Calculated properties

| formula | space group | case | experiment | functional | remark | result |
|---|---|---|---|---|---|---|
| Ge2P2Se6 | Pc, #7 | - | Ge2P2Se6 (amorphous): density = 3.9 g/cm³ (glass) | r2SCAN+rVV10 | - | E above hull 50 meV per atom; E_coh per atom 3.31 eV atom⁻¹; density ρ 4.44 g/cc |
| B2HfNb2Ru5 | Cmmm, #65 | - | - | r²SCAN | - | total DOS at the Fermi energy calculated with SOC 0.23 per eV per atom; SOC-corrected cohesive energy 6.79 eV atom⁻¹ |
| Au3BaGe | P4/nmm, #129 | - | - | r²SCAN | - | absorptive part of the interband relative permittivity at 0.5 eV 21; absorptive part of the interband relative permittivity at 0.75 eV 17; absorptive part of the interband relative permittivity at 1 eV 20; absorptive part of the interband relative permittivity at 1.25 eV 18; absorptive part of the interband relative permittivity at 1.5 eV 18; absorptive part of the interband relative permittivity at 2 eV 15 |
| CuScSnSeS2 | Cmcm | (010) surface, ending in Sn over 2 S | - | r²SCAN | - | height of occupied surface states above the valence-band maximum (VBM) 0.12 eV; directionally averaged tensile surface stress 0.4 N/m |
| W2Pd3Pt | Pmm2 | - | - | r²SCAN | - | W 5d orbital occupancy per atom 4.8; tungsten 5d band centre (filled states only, Fermi level at zero) -3.12 eV; Pd 4d orbital occupancy per atom 9.1; palladium 4d band centre (filled states only, Fermi level at zero) -3.82 eV; Pt 5d orbital occupancy per atom 8.8; platinum 5d band centre (filled states only, Fermi level at zero) -4.28 eV |
| AuClIRb | R3m, #160 | - | - | PBEsol | - | static relative permittivity 4.0 |
| B2BaBe2CaF2O6 | P-3c1, #165 | - | - | r²SCAN | - | E above hull 0.0 meV per atom; E_coh per atom 6.30 eV atom⁻¹; density ρ 3.82 g/cc |
| Cs2O4W | Pnma, #62 | - | - | r²SCAN | - | ratio of bulk modulus to shear modulus 3.55; P-wave velocity V_P 2.39 km s⁻¹; transverse speed of sound 1.08 km s⁻¹; mean acoustic wave velocity 1.22 km s⁻¹; Debye temperature 127 K; κ_ph,min 0.31 W/m·K |
| LaLiO2 | P4/nmm, #129 | in the unit cell of LiYO2 | - | r²SCAN | - | computed bandgap energy 1.26 eV |
| Ir2Si4Y3 | C2/m, #12 | - | - | r²SCAN | - | reflectance at a wavelength of 450 nm 38 %; reflectance at a wavelength of 550 nm 44 %; reflectance at a wavelength of 633 nm 52 %; reflectance at a wavelength of 650 nm 53 % |
| chalcopyrite Sb2SiZn | - | - | - | r2SCAN with spin–orbit coupling | The undoped crystal's own electrons and holes change the coefficient by 10 μV/K or more up to 10¹⁹ per cm³ at 900 K, and the second set's often at heavier doping and lower temperature too. Those values hang on the gap, and on giving electrons and holes the same relaxation time. r2SCAN usually makes a gap too narrow. HSE06 gives these bands a gap of 1.02 eV | undoped electrical conductivity over relaxation time along the a axis at 600 K 0.0088 ×10¹⁸ per Ω m s; undoped electrical conductivity over relaxation time along the a axis at 900 K 0.16 ×10¹⁸ per Ω m s; intrinsic σ/τ along c at 600 K 0.0096 ×10¹⁸ per Ω m s; intrinsic σ/τ along c at 900 K 0.18 ×10¹⁸ per Ω m s |
| Dy2HfLi2S6 | C2/m, #12 | - | - | r²SCAN | - | splitting of the top two valence bands 0.01 eV |
| α-ZrI2 | P21/m | Te on I's site, site 2e at 0.95 0.25 0.65, in the growth that favours it most | - | r2SCAN+rVV10 with HSE06 band edges | - | E_form at the VBM (q = 0) 0.44 eV; E_form at the VBM (q = -1) 0.92 eV |
| CdCu2S2SiTe2 | C2, #5 | - | - | r2SCAN+rVV10 | - | B_0 69 GPa |
| AlAu4MgSc2 | R-3m, #166 | - | - | r²SCAN | metallic, and in good metals electrons carry most of the heat | ratio of bulk modulus to shear modulus 4.07; P-wave velocity V_P 3.79 km s⁻¹; transverse speed of sound 1.63 km s⁻¹; mean acoustic wave velocity 1.84 km s⁻¹; Debye temperature 209 K; κ_ph,min 0.57 W/m·K |
| amorphous In30.8Sn5.1Ga3.1O61 | - | - | - | r2SCAN+rVV10 | a learned potential made the glass | density ρ 6.775 g/cc; E-modulus 114.063 GPa; mean cation coordination number 5.679; average bond length 2.139 angstrom; ΔE_f -1.800 eV atom⁻¹ |
| Au3Sb2Sn | I4/mmm, #139 | - | - | r²SCAN | - | ħω_p 7.78 eV; r.m.s. Fermi speed 12.4 ×10⁵ m/s; interconnect figure of merit ρλ 10.7 ×10⁻¹⁶ Ω m²; ω_p,min 3.62 eV; maximum Drude plasma frequency 9.17 eV; electrical resistivity times electron mean free path (ρ·λ) for transport along the best axis 7.84 ×10⁻¹⁶ Ω m² |
| Ga2In6S7Se | R3m, #160 | - | - | r2SCAN+rVV10 | - | density ρ 4.58 g/cc; ΔE vs. competing phases 30 meV per atom; E_coh per atom 3.57 eV atom⁻¹ |
| F6FeIn | P-31c, #163 | temp. 600 K | - | r2SCAN+U | - | κ_L ∥ a (within one 100 nm grain) 1.7 W/m·K; lattice contribution to the thermal conductivity along b within one grain of size 100 nm 1.7 W/m·K; phonon thermal conductivity in the c direction inside one 100 nm grain 2.9 W/m·K |
| Y2PdZn | P4/mmm | - | - | r²SCAN | - | ħω_p 4.90 eV; r.m.s. Fermi speed 5.81 ×10⁵ m/s; interconnect figure of merit ρλ 12.4 ×10⁻¹⁶ Ω m²; ω_p,min 4.65 eV; maximum Drude plasma frequency 5.37 eV; electrical resistivity times electron mean free path (ρ·λ) for transport along the best axis 9.83 ×10⁻¹⁶ Ω m² |
| Br4Gd3NpO4 | Amm2, #38 | Mössbauer signal from 155Gd nuclei | - | r2SCAN+rVV10 | - | mean IS (vs. SmPd3 source) 0.53 mm/s |
| CaN2Sn2 | R-3m, #166 | - | - | r2SCAN+rVV10 | - | gravimetric heat capacity at constant volume (298 K) 0.348 J/(g K) |
| N2STi3 | P63/mmc, #194 | - | - | r²SCAN | - | absorptive part of the interband relative permittivity at 0.5 eV 113; absorptive part of the interband relative permittivity at 0.75 eV 75; absorptive part of the interband relative permittivity at 1 eV 57; absorptive part of the interband relative permittivity at 1.25 eV 60; absorptive part of the interband relative permittivity at 1.5 eV 38; absorptive part of the interband relative permittivity at 2 eV 12 |
| Ir7Sc4Si6 | Im-3m, #229 | - | - | PBEsol with spin–orbit coupling | - | EPC constant λ 0.32; percentage of the electron-phonon coupling constant λ from the three lowest branches 8 %; superconducting critical temperature T_c 0.00 K; T_c (anisotropic) 0.00 K; renormalized Sommerfeld coefficient γ_0(1 + λ_ep) 24 mJ/(K² mol of formula units); electronic density of states N(E_F) for both spin directions 0.45 per eV per atom |